r2SCAN+rVV10 run on BaLa₂S₄ (No. 62) finished: C_v(50 K) = 55.3 J/(mol K), C_v(100 K) = 113.4 J/(mol K), C_v(200 K) = 154.0 J/(mol K), C_v(298 K) = 164.5 J/(mol K), C_v(600 K) = 172.2 J/(mol K), C_v(1000 K) = 173.6 J/(mol K)
r2SCAN run on La₂S₆ScY (No. 14) finished: C_v(50 K) = 64 J/(mol K), C_v(100 K) = 144 J/(mol K), C_v(200 K) = 211 J/(mol K), C_v(298 K) = 230 J/(mol K), C_v(600 K) = 244 J/(mol K), C_v(1000 K) = 248 J/(mol K)
r2SCAN run on EuH₆IrK (No. 216) finished: C_v(50 K) = 37.8 J/(mol K), C_v(100 K) = 62.1 J/(mol K), C_v(200 K) = 86.4 J/(mol K), C_v(298 K) = 110.7 J/(mol K), C_v(600 K) = 162.0 J/(mol K), C_v(1000 K) = 193.5 J/(mol K)
r2SCAN+rVV10 run on K₂MnTe₂ (No. 72) finished: C_v(50 K) = 64.0 J/(mol K), C_v(100 K) = 100.5 J/(mol K), C_v(200 K) = 117.5 J/(mol K), C_v(298 K) = 121.5 J/(mol K), C_v(600 K) = 124.0 J/(mol K), C_v(1000 K) = 124.5 J/(mol K)
r2SCAN run on As₂Ga₂O₇Sr (No. 155) finished: C_v(50 K) = 59 J/(mol K), C_v(100 K) = 119 J/(mol K), C_v(200 K) = 188 J/(mol K), C_v(298 K) = 229 J/(mol K), C_v(600 K) = 276 J/(mol K), C_v(1000 K) = 290 J/(mol K)
r2SCAN+rVV10 run on LaIrSi-type AsBaPt finished: C_v(50 K) = 36.9 J/(mol K), C_v(100 K) = 57.9 J/(mol K), C_v(200 K) = 69.6 J/(mol K), C_v(298 K) = 72.3 J/(mol K), C_v(600 K) = 74.1 J/(mol K), C_v(1000 K) = 74.7 J/(mol K)
r2SCAN run on AgGeY (No. 216) finished: C_v(50 K) = 27.9 J/(mol K), C_v(100 K) = 54.6 J/(mol K), C_v(200 K) = 68.7 J/(mol K), C_v(298 K) = 72.0 J/(mol K), C_v(600 K) = 74.1 J/(mol K), C_v(1000 K) = 74.7 J/(mol K)
r2SCAN+U run on Ba₂CrO₆W (No. 139) finished: C_v(50 K) = 47 J/(mol K), C_v(100 K) = 104 J/(mol K), C_v(200 K) = 170 J/(mol K), C_v(298 K) = 203 J/(mol K), C_v(600 K) = 235 J/(mol K), C_v(1000 K) = 244 J/(mol K)
r2SCAN run on calcite-type indium borate (InBO3) finished: C_v(50 K) = 10.0 J/(mol K), C_v(100 K) = 31.0 J/(mol K), C_v(200 K) = 61.0 J/(mol K), C_v(298 K) = 79.0 J/(mol K), C_v(600 K) = 105.5 J/(mol K), C_v(1000 K) = 116.5 J/(mol K)
r2SCAN+U run on K2Co(HPO3)2·2H2O (C2/m) finished: C_v(50 K) = 65 J/(mol K), C_v(100 K) = 144 J/(mol K), C_v(200 K) = 224 J/(mol K), C_v(298 K) = 276 J/(mol K), C_v(600 K) = 361 J/(mol K), C_v(1000 K) = 408 J/(mol K)
r2SCAN run on spinel CuRh₂S₄ (No. 227) finished: C_v(50 K) = 28.7 J/(mol K), C_v(100 K) = 79.1 J/(mol K), C_v(200 K) = 135.8 J/(mol K), C_v(298 K) = 154.7 J/(mol K), C_v(600 K) = 169.4 J/(mol K), C_v(1000 K) = 172.9 J/(mol K)
r2SCAN+rVV10 run on C₈H₁₀FeO₄ (No. 2) finished: C_v(50 K) = 39 J/(mol K), C_v(100 K) = 85 J/(mol K), C_v(200 K) = 150 J/(mol K), C_v(298 K) = 207 J/(mol K), C_v(600 K) = 350 J/(mol K), C_v(1000 K) = 446 J/(mol K)
r2SCAN+rVV10 run on MgGa2TeSe3 (P1) finished: C_v(50 K) = 60.2 J/(mol K), C_v(100 K) = 112.7 J/(mol K), C_v(200 K) = 152.6 J/(mol K), C_v(298 K) = 163.8 J/(mol K), C_v(600 K) = 172.2 J/(mol K), C_v(1000 K) = 173.6 J/(mol K)
r2SCAN run on LiO₃ (lithium ozonide) (No. 44) finished: C_v(50 K) = 11.2 J/(mol K), C_v(100 K) = 35.6 J/(mol K), C_v(200 K) = 61.6 J/(mol K), C_v(298 K) = 74.0 J/(mol K), C_v(600 K) = 90.0 J/(mol K), C_v(1000 K) = 95.6 J/(mol K)
r2SCAN run on Ag₂BaS₄Sn (No. 23) finished: C_v(50 K) = 84.0 J/(mol K), C_v(100 K) = 133.6 J/(mol K), C_v(200 K) = 173.6 J/(mol K), C_v(298 K) = 186.4 J/(mol K), C_v(600 K) = 196.0 J/(mol K), C_v(1000 K) = 198.4 J/(mol K)
r2SCAN run on O₂ScTeY (No. 11) finished: C_v(50 K) = 24.5 J/(mol K), C_v(100 K) = 54.0 J/(mol K), C_v(200 K) = 89.0 J/(mol K), C_v(298 K) = 104.5 J/(mol K), C_v(600 K) = 119.0 J/(mol K), C_v(1000 K) = 122.5 J/(mol K)